Calculated properties

When ScPb₂TaO₆ in P4/mcc, No. 124 is calculated with DFT-HSE06, the ΔE relative to the I4/m configuration is 25.97 meV atom⁻¹.